Q: What does r2SCAN+rVV10 give for Ag2FeI4 (I-42m)?
A: The crystallographic density D_x is 5.22 g/cc, the E_hull (compound itself excluded from the hull) is 40 meV/atom and the cohesive energy (E_coh) is 2.70 eV per atom.

Q: What does r2SCAN meta-GGA give for Pb2Pd3S2 (Cmcm)?
A: The crystallographic density D_x is 9.01 g/cc, the E_hull (compound itself excluded from the hull) is 15 meV/atom, the cohesive energy (E_coh) is 3.89 eV per atom and the DOS at E_F is 0.22 per eV per atom.
Experiment gives Pb2Pd3S2 (laflammeite, monoclinic) a density of 9.41 g/cm³ (natural mineral, calculated from X-ray cell).

Q: What does r2SCAN meta-GGA give for As3SSc2Zr2 (P4/mmm)?
A: The crystallographic density D_x is 5.56 g/cc, the E_hull (compound itself excluded from the hull) is 62 meV/atom, the cohesive energy (E_coh) is 5.42 eV per atom and the DOS at E_F is 0.46 per eV per atom.

Q: What does r2SCAN meta-GGA give for Nb2MoGe (P42/mmc)?
A: The crystallographic density D_x is 9.04 g/cc, the E_hull (compound itself excluded from the hull) is 69 meV/atom, the cohesive energy (E_coh) is 5.92 eV per atom and the DOS at E_F is 0.47 per eV per atom.

Q: What does r2SCAN meta-GGA give for B6BaNi12 (R-3m)?
A: The crystallographic density D_x is 7.62 g/cc, the E_hull (compound itself excluded from the hull) is -30 meV/atom, the cohesive energy (E_coh) is 5.32 eV per atom and the DOS at E_F is 0.47 per eV per atom.

Task: estimate the r2SCAN+rVV10 result for CsNi2As2 (I4/mmm).
Answer: crystallographic density D_x 5.96 g/cc, E_hull (compound itself excluded from the hull) 18 meV/atom, cohesive energy (E_coh) 3.80 eV per atom and DOS at E_F 0.48 per eV per atom

Task: estimate the r2SCAN+rVV10 result for Cu2I6Tc (R-3).
Answer: crystallographic density D_x 5.74 g/cc, E_hull (compound itself excluded from the hull) 26 meV/atom and cohesive energy (E_coh) 2.81 eV per atom

Task: estimate the DFT (PBE) result for NaP5W4 (P6_3/mmc).
Answer: crystallographic density D_x 9.55 g/cc, E_hull (compound itself excluded from the hull) -12 meV/atom, cohesive energy (E_coh) 5.64 eV per atom and DOS at E_F 0.30 per eV per atom